Formula & Symmetry & System & Theory & Remark & Result \\
\hline
Cd4Te3S & Pmm2 & S vacancy & DD-RSH-CAM & - & (2+/0) defect level above the top of the valence band 0.94 eV; (2+/0) defect level below the bottom of the conduction band 0.76 eV \\
kesterite Ag2GeS4Zn & I-4 & sulfur monovacancy (VS) & DD-RSH-CAM & - & (2+/0) defect level above the top of the valence band 1.03 eV; (2+/0) defect level below the bottom of the conduction band 1.65 eV \\
stibioclaudetite (SbAsO3) & P21/c & interstitial Sb & HSE06 hybrid DFT & - & (3+/+) defect level above the top of the valence band 1.86 eV; (3+/+) defect level below the bottom of the conduction band 2.64 eV; (−/3−) defect level above the top of the valence band 4.12 eV; (−/3−) defect level below the bottom of the conduction band 0.38 eV \\
Cs2CdSn3Se8 & P212121 & Cs on Cd's site & HSE06 hybrid DFT & - & (+/−) defect level above the top of the valence band 1.00 eV; (+/−) defect level below the bottom of the conduction band 1.02 eV \\
LiNbCl6 & R-3 & Nb on Li's site & r²SCAN+rVV10 with HSE06 band edges & further charges may be stable; The perfect crystal gains by a distortion that a defect or a carrier set off in another calculation, so it is probably unstable at 0 K, and these numbers are for the undistorted form & (4+/3+) defect level above the top of the valence band 2.27 eV; (4+/3+) defect level below the bottom of the conduction band 0.85 eV; (3+/2+) defect level above the top of the valence band 2.53 eV; (3+/2+) defect level below the bottom of the conduction band 0.60 eV \\
feldspar-type Ga2O8Si2Sr & - & substitutional chromium on the gallium site (CrGa), on the 8f position with (x, y, z) = (0.13, 0.07, 0.88) & r²SCAN with HSE06 band edges & - & (3+/2+) defect level above the top of the valence band 0.22 eV; (3+/2+) defect level below the bottom of the conduction band 5.64 eV; (2+/+) defect level above the top of the valence band 1.12 eV; (2+/+) defect level below the bottom of the conduction band 4.74 eV; (+/0) defect level above the top of the valence band 3.26 eV; (+/0) defect level below the bottom of the conduction band 2.60 eV \\
Cu2CdSnSe2S2 & C2 & Li on Cd's site & r²SCAN with HSE06 band edges & - & (0/−) defect level above the top of the valence band 0.04 eV; (0/−) defect level below the bottom of the conduction band 0.81 eV \\
alpha-quartz SiO2 & P3221 & N on O's site next to S on O's site & PBE0 & - & (+/0) defect level above the top of the valence band 3.54 eV; (0/−) defect level above the top of the valence band 4.11 eV \\
monoclinic N6ScY5 & C2/m & substitutional zirconium on the yttrium site (ZrY), 4g (0, 0.34, 0) & r²SCAN with HSE06 band edges & Its formation energy is below zero at every Fermi level, so either the crystal takes up this defect in bulk, or a competing phase that would limit it isn't listed & (+/0) defect level above the top of the valence band 1.07 eV; (+/0) defect level below the bottom of the conduction band 0.00 eV \\
orthorhombic AlP3Si & Pnma & phosphorus monovacancy (VP), crystallographic site 8d, x/a = 0.11, y/b = 0.06, z/c = 0.61 & r²SCAN with HSE06 band edges & - & (+/0) defect level above the top of the valence band 0.54 eV; (+/0) defect level below the bottom of the conduction band 0.33 eV \\
Ba5Se4S & Immm & La on Ba's site, site 4i at 0 0 0.4 & r²SCAN+rVV10 with HSE06 band edges & - & (+/0) defect level above the top of the valence band 2.80 eV; (+/0) defect level below the bottom of the conduction band 0.04 eV \\
monoclinic Ba2GaGeN & P21/m & germanium-on-nitrogen antisite defect (GeN) & HSE06 hybrid DFT & - & (+/0) defect level above the top of the valence band 0.14 eV; (+/0) defect level below the bottom of the conduction band 0.24 eV; (0/−) defect level above the top of the valence band 0.32 eV; (0/−) defect level below the bottom of the conduction band 0.06 eV \\
monoclinic Ca2S5Sb2 & P21/c & antimony-on-sulfur antisite defect (SbS), 4e (0.12, 0.19, 0.06) & HSE06 hybrid DFT & - & (2+/+) defect level above the top of the valence band 0.08 eV; (2+/+) defect level below the bottom of the conduction band 2.06 eV; (+/0) defect level above the top of the valence band 0.62 eV; (+/0) defect level below the bottom of the conduction band 1.52 eV; (0/−) defect level above the top of the valence band 0.91 eV; (0/−) defect level below the bottom of the conduction band 1.23 eV \\
monoclinic GaPSiSr2 & P21/m & substitutional lithium on the strontium site (LiSr), 2e (0.18, 0.25, 0.4) & DD-RSH-CAM & - & (0/−) defect level above the top of the valence band 0.00 eV; (0/−) defect level below the bottom of the conduction band 0.42 eV \\
orthorhombic F2OPt & Pca21 & fluorine-on-oxygen antisite defect (FO) & r²SCAN+rVV10 with HSE06 band edges & - & (+/0) defect level above the top of the valence band 1.31 eV; (+/0) defect level below the bottom of the conduction band 1.11 eV; (0/−) defect level above the top of the valence band 2.33 eV \\
BaZrF6 & Cmme & interstitial F & r²SCAN with HSE06 band edges & - & (+/0) defect level above the top of the valence band 1.21 eV; (+/0) defect level below the bottom of the conduction band 7.50 eV; (0/−) defect level above the top of the valence band 2.42 eV; (0/−) defect level below the bottom of the conduction band 6.30 eV \\
orthorhombic magnesium tellurite molybdate & P21212 & molybdenum monovacancy (VMo) & r²SCAN+rVV10 with HSE06 band edges & - & (2−/6−) defect level above the top of the valence band 2.66 eV; (2−/6−) defect level below the bottom of the conduction band 1.53 eV \\
příbramite (CuSbSe2) & Pnma & Cu vacancy & r²SCAN+rVV10 with HSE06 band edges & - & (0/−) defect level above the top of the valence band 0.02 eV; (0/−) defect level below the bottom of the conduction band 1.18 eV \\
monoclinic barium dioxide & C2/c & barium monovacancy (VBa) & HSE06 hybrid DFT & further charges may be stable & (−/2−) defect level above the top of the valence band 0.85 eV; (−/2−) defect level below the bottom of the conduction band 4.14 eV \\
Ca2MgAs2 & Cmc21 & Al on Mg's site & r²SCAN+rVV10 with HSE06 band edges & - & (+/0) defect level above the top of the valence band 1.87 eV; (+/0) defect level below the bottom of the conduction band 0.02 eV \\
Na2CaZrSi2O7F2 & P21/c & P on Si's site, site 4e at 0.1 0.12 0.67 & r²SCAN with HSE06 band edges & further charges may be stable & (+/−) defect level above the top of the valence band 5.08 eV; (+/−) defect level below the bottom of the conduction band 1.65 eV \\
Be5Te3Se2 & I-4m2 & interstitial H & DD-RSH-CAM & - & (+/−) defect level above the top of the valence band 1.11 eV; (+/−) defect level below the bottom of the conduction band 1.85 eV \\
theta-aluminium oxide & - & substitutional silicon on the aluminum site paired with an aluminum monovacancy (SiAl–VAl) & r2SCAN meta-GGA & the host may rearrange around Si_Al–v_Al(+1); the host may rearrange around Si_Al–v_Al(0) & (+/0) defect level above the top of the valence band 0.01 eV \\
Ba2BiTaO6 & C2/m & F on O's site, site 8j at 0.03 0.27 0.31 & r²SCAN with HSE06 band edges & The perfect crystal gains by a distortion that a defect or a carrier set off in another calculation, so it is probably unstable at 0 K, and these numbers are for the undistorted form & (+/0) defect level above the top of the valence band 2.83 eV \\